DFT results

compound & symmetry & system & method & remark & result \\
\hline
Mo$_3$Pb gate on a-Al$_2$O$_3$ & - & - & r²SCAN & a learned potential made the glass & work function Φ of the detached electrode 4.192 eV; unrelaxed work of adhesion 0.504 J m-2 \\
MgTi5Cr6Ge6 & Amm2 & (011) surface & r²SCAN & - & specific surface energy 1.97 J m-2 \\
Pd$_2$Ag$_3$Au$_6$ & C2/m & - & r²SCAN & - & ⟨ε$_2$^inter⟩ (800–2500 nm) 19 \\
HfZr$_2$Ni$_2$Rh$_2$As$_4$ & Pm & - & r²SCAN & - & atomic volume 16.7 Å³/atom \\
KNbF6 & P42/mcm & (001) surface, ending in half a plane of K over 2 F & r²SCAN & - & specific surface energy 0.21 J m-2 \\
Ni$_3$AuAs$_8$ & R$\bar{3}$ & - & r²SCAN & - & d$_{NN}$(Ni–As) 2.38 angstrom; d$_{NN}$(Au–As) 2.57 angstrom \\
FrRbI$_2$ & R$\bar{3}$m & - & r²SCAN+rVV10 shifted to the HSE06 gap & - & long-wavelength refractive index 1.71; high-frequency dielectric constant ε$_∞$ 2.94; real part of the complex refractive index at 589 nm 1.75; static electronic birefringence 0.005; birefringence at a wavelength of 589 nm 0.006; Abbe number 27 \\
KLiS & P4/nmm & - & PBE0@PBE & - & computed minimum vertical band gap 5.017 eV \\
Ir$_2$PdZn$_6$ & P$\bar{3}$1m & - & r²SCAN & - & lightness (L*) 78; CIELAB red-green coordinate a* 0.00; CIE 1976 b* coordinate 10; CIELAB chroma C* 10 \\
Ga$_5$N$_2$As$_3$ & R3m & under an applied pressure of 12 GPa & HSE06 & - & atomic volume 16.2 Å³/atom \\
YCmSe$_3$ & Cmcm & - & r²SCAN+rVV10 & - & computed energy gap 0.84 eV \\
NaBS2 & R-3c & P on S's site, site 18e at 0.88 0 0.25 & r²SCAN with HSE06 band edges & - & (0/+) level relative to the valence band maximum 0.37 eV; (0/+) level's depth below the conduction band minimum 3.13 eV; (−/0) level relative to the valence band maximum 1.09 eV; (−/0) level's depth below the conduction band minimum 2.40 eV \\
Cs$_3$RbTe$_3$S$_3$ & P1 & (10$\bar{1}$)-oriented surface & r²SCAN+rVV10 & - & specific surface energy 0.27 J m-2 \\
Cu$_6$SnGe & P$\bar{6}$m2 & - & r²SCAN & - & ε$_2$ at 3 eV excluding the intraband (Drude) term 13; ε$_2$ at 5 eV excluding the intraband (Drude) term 7.7 \\
Sr$_4$LaIn$_5$ & P4/mmm & - & r²SCAN & - & G-modulus 20.7 GPa; Young modulus 51.7 GPa; transverse contraction ratio 0.25; ρ 5.37 g cm⁻³; bulk modulus −V(∂P/∂V) 33.8 GPa; Ranganathan–Ostoja-Starzewski anisotropy index 1.8 \\
La4Pd3Ga & Pmm2 & (010) surface, ending in La2Pd2 over La2PdGa and, on the other side, ending in La2PdGa over La2Pd2 & r²SCAN & - & average surface energy 0.97 J m-2; mean direction-averaged surface stress (tensile positive) 1.0 N/m \\